{"compound": "intermetallic CaAgBi", "space_group": "P6₃/mmc, no. 194", "method": "r2SCAN+rVV10", "unit cell volume [Å³]": 160.1, "number of formula units Z": 2}
{"compound": "KBaMg3P3", "space_group": "P4/nmm", "method": "LAK", "unit cell volume (Z = 2) [Å³]": 389.9}
{"compound": "barium thulium protactinium oxide Ba₂TmPaO₆", "space_group": "Fm3̄m, no. 225", "method": "r2SCAN", "unit-cell volume (40 atoms) [Å³]": 666.8}
{"compound": "intermetallic Np₂Pt₂Tl", "space_group": "P4/mbm, no. 127", "method": "MACE-MPA-0 (machine-learned potential)", "remark": "not the ground state", "volume of the unit cell [Å³]": 227.8, "number of formula units Z": 2}